DFT results

crystal & method & remark & Schottky barrier to the conduction band [eV] & Schottky barrier to the valence band [eV] \\
\hline
rhombohedral Pt$_3$Te$_4$ (0001)/trigonal MgBr$_2$ (0001) contact & r2SCAN+rVV10 with HSE06 band edges & this method failed a lab check: a barrier's change between two metals on one substrate & 2.19 & 3.27 \\
Ge (110)/Eu interface & r2SCAN with HSE06 band edges & - & 0.75 & -0.09 \\